DFT results

- C14H4S12 (P-1): r²SCAN+D3(BJ) conventional cell volume (Z = 1) 454.2 Å³
- FeMgC$_2$O$_6$ (No. 148): BLYP conventional cell volume (hexagonal axes) 301.3 Å³, number of atoms in the cell 30
- CrV$_3$Ta$_2$ (No. 166): DFT-HSE06 conventional cell volume (hexagonal axes) 260.1 Å³, number of atoms in the cell 18
- Fe$_2$BaSi (No. 194): DFT-r2SCAN (remark: doubtful) conventional cell volume 173.1 Å³, number of atoms in the cell 8
- AuAgK$_2$Te$_2$ (No. 187): DFT-PBEsol conventional cell volume (Z = 1) 184.7 Å³
- CrTaHfN$_3$ (No. 44): PET-OMat-S (machine-learned potential) (remark: doubtful: it relaxed to a cell whose proportions differ from the given one's by over 8%) conventional cell volume (Z = 2) 130.8 Å³, volume per atom 10.90 Å³
- BiMnCl6 (C2): r²SCAN+U+rVV10 conventional cell volume (16 atoms) 431.4 Å³
- zinc-blende copper monobromide: DFT-PBE conventional cell volume 189.4 Å³, number of formula units Z 4
- Al$_7$InAg$_8$O$_{16}$ (No. 1): r²SCANh conventional cell volume 417.9 Å³, number of atoms in the cell 32
- PbSbS$_2$Br (No. 12): WC conventional cell volume 561.7 Å³, number of formula units Z 4
- Ni$_6$Pt$_7$Co (No. 12): EAM (force field) conventional cell volume (Z = 2) 354.2 Å³
- AlInNSb (No. 160): DFT-PBEsol conventional cell volume (hexagonal axes) 256.4 Å³, number of formula units Z 3
- UThO$_4$ (No. 166): r²SCAN+U conventional cell volume (hexagonal axes, 18 atoms) 255.4 Å³
- chalcostibite copper antimony disulphide: r²SCAN+D4 conventional cell volume (Z = 4) 329.1 Å³
- PtSbTe (Pmn21): r²SCAN+SOC conventional cell volume (6 atoms) 150.5 Å³
- In$_4$AsN$_3$ (No. 215): PET-MAD-S 1.6 (machine-learned potential) conventional cell volume (8 atoms) 146.6 Å³
- ScBiCa$_2$O$_6$ (No. 14): DFT-HSE06 conventional cell volume (20 atoms) 255.6 Å³
- AlRuHf (No. 62): DFT-r2SCAN conventional cell volume 200.8 Å³, number of atoms in the cell 12
- Ta2AsP (Pc): DFT-PBE conventional cell volume 133.8 Å³, number of formula units Z 2
- Cd$_3$Zr$_2$ (No. 129): r²SCAN+SOC conventional cell volume (Z = 2) 214.2 Å³
- Ga$_3$ScO$_6$ (No. 146): DFT-r2SCAN conventional cell volume (hexagonal axes, 30 atoms) 304.1 Å³
- Mo$_4$Zr$_4$SiGe$_3$ (No. 6): DFT-PBEsol conventional cell volume (12 atoms) 203.1 Å³, volume per atom 16.92 Å³
- Tc(NH3)2O(OH)2 (C2): r²SCAN+rVV10 conventional cell volume (Z = 2) 219.0 Å³
- MoW (No. 12): DFT-PBEsol conventional cell volume 248.2 Å³, number of formula units Z 8